First-principles data

CaAu2SnSe4 [I222] was studied in r²SCAN+rVV10 (remark: without LO-TO splitting), where its highest-frequency Γ mode without LO–TO splitting equals 244 1/cm.
Within DFT-r2SCAN, InAl2P2Sb [Cm, No. 8] (+1.2% uniaxial strain along [100]) (remark: without LO-TO splitting) is found to have a highest-frequency Γ mode without LO–TO splitting of 427 1/cm.
β-Cu2V2O7 was studied in PBEsol+U (remark: without LO-TO splitting), where its highest-frequency Γ mode without LO–TO splitting equals 975 1/cm.
Within DFT-PBEsol, CaTiH4 [R-3m] (remark: without LO-TO splitting) is found to have a highest-frequency Γ mode without LO–TO splitting of 1493 1/cm.